Formula  Space group  Theory  Remark  Result
In4N2PAs  Amm2, orthorhombic  LDA  doubtful: it includes the strain energy of another functional's geometry  ΔE vs. Pmm2 order -17.34 meV atom⁻¹
Al8Si  I4/mmm, tetragonal  r2SCAN, from the optical spectrum  -  intraband plasma frequency 10.84 eV